Crystal; Symmetry; Method; Remark; Net magnetic moment [μB per formula unit]
orthorhombic HoAlSn; Cmcm; r2SCAN meta-GGA; 4f moments left out; 0.00